Calculated properties

AuMg5Zn2 (I4/mcm)
functional: DFT-r2SCAN
energy above hull: 56 meV/atom
cohesive energy: 2.09 eV/atom
states at Fermi level: 0.24 per eV per atom
unenhanced Sommerfeld coefficient: 4.48 mJ/(mol K²)
density: 4.90 g/cm³
formation energy with spin-orbit coupling: -0.229 eV/atom

HfMgPtRu (F-43m)
functional: DFT-r2SCAN
energy above hull: 69 meV/atom
cohesive energy: 5.83 eV/atom
states at Fermi level: 0.10 per eV per atom
unenhanced Sommerfeld coefficient: 0.92 mJ/(mol K²)
density: 12.81 g/cm³
formation energy with spin-orbit coupling: -0.817 eV/atom

Ca2Ag4F9 (C2/c)
functional: DFT-r2SCAN
energy above hull: 66 meV/atom
cohesive energy: 3.94 eV/atom
states at Fermi level: 0.37 per eV per atom
unenhanced Sommerfeld coefficient: 12.9 mJ/(mol K²)
density: 5.15 g/cm³

CuGaAl6 (P4/mmm)
functional: DFT-r2SCAN
energy above hull: 86 meV/atom
cohesive energy: 3.53 eV/atom
states at Fermi level: 0.37 per eV per atom
unenhanced Sommerfeld coefficient: 7.04 mJ/(mol K²)
density: 3.99 g/cm³

CH10AlFN2O6P2 (Cmcm)
functional: r2SCAN+rVV10
vibrational entropy (50 K): 14 J/(mol K)
vibrational entropy (100 K): 53 J/(mol K)
vibrational entropy (200 K): 147 J/(mol K)
vibrational entropy (298 K): 239 J/(mol K)
vibrational entropy (600 K): 462 J/(mol K)
vibrational entropy (1000 K): 676 J/(mol K)

PdSiTi (Pnma)
functional: PET-OMAD-S (machine-learned potential)
lowest optical phonon at the zone centre (negative if imaginary): 108.8 cm⁻¹
mean linear thermal expansion coefficient at 300 K: 8.985 10⁻⁶/K
mean Grüneisen parameter at 300 K: 1.758
heat capacity at constant pressure at 300 K: 67.44 J/(mol K)
entropy at 298.15 K: 76.95 J/(mol K)

Li3CmAs2 (P-3m1)
functional: DFT-r2SCAN
energy above hull: 0.0 meV/atom
cohesive energy: 3.47 eV/atom
states at Fermi level: 0.011 per eV per atom
unenhanced Sommerfeld coefficient: 0.04 ×10⁻⁴ k_B/K per atom
density: 6.41 g/cm³
net moment: 7 μB per formula unit

Al2Cu2Y (I4/mmm)
functional: DFT-r2SCAN
energy above hull: 24 meV/atom
cohesive energy: 4.28 eV/atom
states at Fermi level: 0.45 per eV per atom
unenhanced Sommerfeld coefficient: 5.30 mJ/(mol K²)
density: 5.25 g/cm³